Q: What does r2SCAN give for Rb3AuSn4 [Pmmn, orthorhombic]?
A: The net magnetic moment is 0.00 μB per formula unit.

Q: What does r2SCAN give for RePt2Ag [R-3m, rhombohedral]?
A: The total magnetic moment is 0.00 μB per formula unit.

Q: What does PBEsol give for Co3Cu [P-6m2] (remark: another spin order may be lower)?
A: The magnetic moment is 4.64 μB per formula unit.

Q: What does PBE give for CsCu2NbSe4 [Ama2, orthorhombic]?
A: The total magnetic moment is 0.00 μB per formula unit.

Task: estimate the r2SCAN+rVV10 result for K2PbTeCl2 [I4/mmm, tetragonal].
Answer: net moment per formula unit 0.00 μB

Q: What does r2SCAN+U give for Cs2Mo4O13 [R3, rhombohedral]?
A: The total magnetic moment is 0.00 μB/formula unit.

Task: estimate the r2SCAN result for PdAuTeO6 [C2/c].
Answer: total magnetic moment 0.00 μB per formula unit

Q: What does r2SCAN give for Fe8In2Sn [C2/m]?
A: The magnetic moment is 21.06 μB/formula unit.